DFT (r2SCAN) predicts that Sr2CaAg3 (P-3m1) has a 4d-projected local density of states at the Fermi level per eV per strontium atom of 1.13, a 3d-projected local density of states at the Fermi level per eV per calcium atom of 0.76 and a 4d-projected local density of states at the Fermi level per eV per silver atom of 0.034.

r²SCAN+SOC gives Zr2Ni2AlSb (I-42d) (remark: The undoped crystal's own electrons and holes change the coefficient by 10 μV/K or more up to 10¹⁹ per cm³ at 600 K and up to 10²⁰ at 900 K, and the second set's often at heavier doping and lower temperature too. Those values, of which some even have their sign reversed, hang on the gap, and on giving electrons and holes the same relaxation time. HSE06 gives these bands a gap of 0.71 eV) an undoped a-axis Seebeck coefficient at 600 K of -296 μV/K, an undoped a-axis Seebeck coefficient at 900 K of -273 μV/K, an undoped c-axis Seebeck coefficient at 600 K of -607 μV/K and an undoped c-axis Seebeck coefficient at 900 K of -420 μV/K.

r²SCAN+rVV10 predicts that Rb2BeSiTe2Se2 (Cc) has a compression modulus of 24 GPa.

DFT (r2SCAN) predicts that Hf4CoSi (I422) has a calculated E_gap with SO coupling of 0.00 eV.